formula; space group; method; result
YOBr; R-3m; HSE06+D3; volume of the conventional unit cell (hexagonal axes, 18 atoms) 379.4 Å³
Ge3C; P6_3mc; r2SCAN meta-GGA; "volume of the conventional unit cell 137.2 Å³; number of formula units Z 2; volume per atom 17.16 Å³"
CuNb4Sc; P4/mmm; r2SCAN meta-GGA; volume of the conventional unit cell (Z = 1) 106.4 Å³
CuMgP2O7; C2/c; DFT (PBEsol); "volume of the conventional unit cell (Z = 4) 473.2 Å³; volume per atom 10.75 Å³"